Simulation summary

Calculations on K2Cu3Te3 (P4/nmm) with r2SCAN yield a unit cell volume (16 atoms) of 422.7 Å³.
Calculations on alpha-MoB<sub>2</sub> (P6/mmm) with rev-vdW-DF2 yield a unit cell volume (3 atoms) of 26.50 Å³ and a volume per atom of 8.834 Å³.
With r2SCAN+rVV10, we obtain for CdGaON (Pca2<sub>1</sub>) a unit-cell volume of 212.8 Å³ and a number of atoms in the cell of 16.
Calculations on β-Sn (I41/amd) with MACE-MPA-0 (machine-learned potential) yield a cell volume V of 113.7 Å³, a number of atoms in the cell of 4 and a volume per atom of 28.44 Å³.
With PET-MAD-S 1.6 (machine-learned potential), we obtain for Cs<sub>2</sub>MgPbP<sub>2</sub> (P-4m2) a unit cell volume (Z = 1) of 194.5 Å³ and a volume per atom of 32.41 Å³.
With EAM (force field), we obtain for NiPtCu<sub>8</sub> (P4/m) a cell volume (Z = 1) of 116.1 Å³.
With r2SCAN+rVV10, we obtain for In<sub>5</sub>SbTe<sub>4</sub> (I4/mmm) a unit cell volume of 583.6 Å³ and a number of atoms in the cell of 20.
With optB88-vdW, we obtain for Zn<sub>2</sub>CdSb<sub>2</sub>P<sub>4</sub> (P-42m) a unit cell volume of 231.0 Å³ and a number of atoms in the cell of 9.